First-principles data

According to r2SCAN meta-GGA, Cd₅(AsO₄)₃Cl (P6₃/m, No. 176) has a stiffness coefficient c11 of 128 GPa, a stiffness coefficient c12 of 61.6 GPa, a stiffness coefficient c13 of 78.1 GPa, a stiffness coefficient c33 of 184 GPa and a stiffness coefficient c44 of 26.1 GPa.